According to r2SCAN+D4, NH4H2PSe2 [Cmme] has a cell volume V of 553.2 Å³ and a number of atoms in the cell of 40.

At the r2SCAN meta-GGA level, HfPdCo [I4mm, #107] shows a cell volume V (Z = 2) of 94.42 Å³.

According to DFT (PBE), Y5Ni2Sb [I4/mcm, #140] has a cell volume V (Z = 4) of 783.4 Å³.

At the PET-OMat-S+D3(BJ) (machine-learned potential) level, C14H4S12 [P-1, #2] shows a cell volume V of 456.8 Å³ and a number of formula units Z of 1.

At the r2SCAN meta-GGA level, LaCo3H [R3m, #160] shows a cell volume V (hexagonal axes) of 225.3 Å³, a number of formula units Z of 3 and a volume per atom of 15.02 Å³.

According to DFT (PBEsol), Co4AgPdSn2 [R3m, #160] has a cell volume V (hexagonal axes) of 340.2 Å³ and a number of atoms in the cell of 24.

According to r2SCAN meta-GGA, Zr2S [P63/mmc, #194] has a cell volume V (Z = 2) of 122.6 Å³.

At the DFT (PBEsol) level, Sc2HfSe4 [Cmmm, #65] shows a cell volume V (14 atoms) of 301.6 Å³ and a volume per atom of 21.54 Å³.

According to HSE06 hybrid DFT, LaNiBi2 [P4/nmm, #129] has a cell volume V (Z = 2) of 208.1 Å³.

According to DFT (PBE), EuMg2Sb2 [P-3m1, #164] has a cell volume V of 148.4 Å³ and a number of formula units Z of 1.

At the r2SCAN meta-GGA level, Sc6S [P-31m, #162] shows a cell volume V (7 atoms) of 166.8 Å³.

According to PBE+U, NaLi2NiF6 [P21/c, #14] has a cell volume V of 223.6 Å³ and a number of formula units Z of 2.